We ran HSE06 hybrid DFT on Cs3NaOs2O9 (P6_3/mmc) and found that its sizes of the largest moments within atomic spheres (Os) is 0.36 μB and its sizes of the largest moments within atomic spheres (O) is 0.13 μB.
We ran HSE06 hybrid DFT on Rb2CrI2Cl2 (Cmce) and found that its sizes of the largest moments within atomic spheres (Cr) is 3.49 μB.
We ran HSE06 hybrid DFT on K2VW3O12 (C2/m) and found that its sizes of the largest moments within atomic spheres (V) is 0.77 μB.
We ran HSE06 hybrid DFT on TlBaSrCa2Cu3O9 (Pm) and found that its sizes of the largest moments within atomic spheres (Cu) is 0.57 μB.
We ran HSE06 hybrid DFT on CdUMoO6 (P42nm) and found that its sizes of the largest moments within atomic spheres (U) is 0.87 μB and its sizes of the largest moments within atomic spheres (Mo) is 0.57 μB.
When Li8MnO6 (R-3) is calculated with HSE06 hybrid DFT, the sizes of the largest moments within atomic spheres (Mn) is 2.72 μB.
We ran HSE06 hybrid DFT on TlNi(CO3)2 (R-3) and found that its sizes of the largest moments within atomic spheres (Ni) is 1.74 μB and its sizes of the largest moments within atomic spheres (Tl) is 0.26 μB.
When CsAgMnCl4 (P2_1/m) is calculated with HSE06 hybrid DFT, the sizes of the largest moments within atomic spheres (Mn) is 4.30 μB.